Calculated properties

When Y₆Hf₇P₁₄ (R3̄) (compare: mixture) is calculated with BEEF-vdW, the formation energy in BEEF-vdW is -1.372 eV per atom, the spread of the formation energy over BEEF-vdW's ensemble is 0.160 eV per atom, the spread of the energy above the mixture of its competing phases is 27 meV per atom and the share of the ensemble in which it lies below the mixture of its competing phases is 9 %.